First-principles data

Compound	Symmetry	Theory	Result
Rb2NpF6	Cmcm	DFT-r2SCAN	energy above hull 0.0 meV/atom; cohesive energy 4.87 eV/atom; density 5.52 g/cm³; formation energy with spin-orbit coupling -3.624 eV/atom
Fr2TaI6	I4/mmm	r²SCAN+rVV10	energy above hull 0.0 meV/atom; density 5.95 g/cm³; formation energy with spin-orbit coupling -1.099 eV/atom
K2GeP2	Ibam	r²SCAN+rVV10	energy above hull 0.0 meV/atom; cohesive energy 3.09 eV/atom; density 2.54 g/cm³
RbCdScCl6	P-31c	r²SCAN+rVV10	energy above hull 25 meV/atom; cohesive energy 3.70 eV/atom; density 2.79 g/cm³